First-principles data

At the HSE06 level, LiAlTe₂ (space group No. 156) shows a unit cell volume (4 atoms) of 105.0 Å³.

At the r2SCAN+SOC level, Mo₅Cu (space group No. 123) shows a volume of the unit cell (Z = 1) of 90.07 Å³.

According to r2SCAN+rVV10, LaOSe (space group No. 64) has a unit cell volume of 497.8 Å³, a number of atoms in the cell of 24 and a volume per atom of 20.74 Å³.

According to HSE06, BiHC₂O₆ (space group No. 5) has a unit cell volume (20 atoms) of 239.6 Å³ and a volume per atom of 11.98 Å³.